First-principles data

crystal & symmetry & theory & compression modulus [GPa] & expt. \\
\hline
NiPr$_{2}$Ge$_{3}$ & #191 & r²SCAN & 91 & - \\
AlIrFeTa & #216 & r²SCAN & 226 & - \\
GaInSeS & #164 & r2SCAN+rVV10 & 32 & - \\
Al$_{5}$Mn$_{2}$Hf & #139 & r²SCAN & 105 & - \\
VNbO$_{5}$ & #85 & r2SCAN+U+rVV10 & 51 & - \\
SrY2Se4 & Pnma & r²SCAN & 55 & - \\
Ti$_{2}$ScN$_{2}$ & #12 & r²SCAN & 187 & - \\
Al$_{3}$Ru$_{4}$Fe & #123 & r²SCAN & 226 & - \\
magnesium aluminate spinel & - & GGA-PBE & 181 & bulk modulus 197.9 GPa (spinel, 298 K, adiabatic) \\
eta-Ti$_{3}$N$_{2}$ & #166 & r²SCAN & 219 & - \\
Nb$_{4}$V$_{9}$ & #166 & PET-OMat-S (machine-learned potential) & 165 & - \\
inverse trirutile Mn$_{2}$TeO$_{6}$ & #136 & r²SCAN & 178 & - \\